Simulation summary

crystal & symmetry & system & method & result \\
\hline
HfCuZn2 & Cmcm, No. 63 & - & r2SCAN & hafnium 5d density of states at the Fermi energy per eV per hafnium atom 1.42; copper 3d density of states at the Fermi energy per eV per copper atom 0.15; zinc 3d density of states at the Fermi energy per eV per zinc atom 0.018 \\
K2HfH6 & P-62m, No. 189 & H-site vacancy, site 3g at 0.69 0 0.5 & HSE06 & (+1/0) charge transition level above the VBM 2.86 eV; donor ionization energy (+1/0) 2.03 eV; acceptor ionization energy (0/−1) 4.64 eV; (0/−1) charge transition level below the CBM 0.24 eV \\
Ba4Mn2TaSbO11F & I41md & - & r2SCAN & shear modulus G 81 GPa; Young's modulus 203 GPa \\
RbHgFe2Cl8 & C2/m & - & r2SCAN+U+rVV10 & electron mass 5° off the [101] direction 0.63 m0; effective mass of electrons along the crystallographic b axis 0.67 m0; electron mass 21° off the [10−1] direction 0.90 m0 \\